Computed values

compound, space group, theory, result
AlBN2, "P-4m2, no. 115", PBEsol on HSE06 bands + SOC, "one-third of the trace of the electron mobility tensor at 300 K 462.5 cm² V⁻¹ s⁻¹; μn (⊥ c, T = 300 K) 465.4 cm² V⁻¹ s⁻¹; c-axis component of the electron mobility tensor at 300 K 456.7 cm² V⁻¹ s⁻¹; μn (∥ stress, 300 K) 465.4 cm² V⁻¹ s⁻¹; average electron mobility perpendicular to the stress at 300 K 461.1 cm² V⁻¹ s⁻¹"
BaTe, Pm-3m, PBEsol on HSE06 bands + SOC, one-third of the trace of the electron mobility tensor at 300 K 52.35 cm² V⁻¹ s⁻¹; average in-plane electron mobility at 300 K (strain plane) 52.35 cm² V⁻¹ s⁻¹; mobility of electrons along the normal to the strained plane at T = 300 K 52.35 cm² V⁻¹ s⁻¹; direction-averaged hole drift mobility at 300 K 55.66 cm² V⁻¹ s⁻¹; average μh in the strain plane at 300 K 55.66 cm² V⁻¹ s⁻¹; hole mobility perpendicular to the strained plane at 300 K 55.66 cm² V⁻¹ s⁻¹
MgGa2PbN4, Pmm2, PBEsol on HSE06 bands + SOC, one-third of the trace of the electron mobility tensor at 300 K 1501 cm² V⁻¹ s⁻¹; direction-averaged hole drift mobility at 300 K 21.51 cm² V⁻¹ s⁻¹
ordered In0.25Al0.75Sb, "Amm2, no. 38", PBEsol on HSE06 bands + SOC, one-third of the trace of the electron mobility tensor at 300 K 1130 cm² V⁻¹ s⁻¹; direction-averaged hole drift mobility at 300 K 486.9 cm² V⁻¹ s⁻¹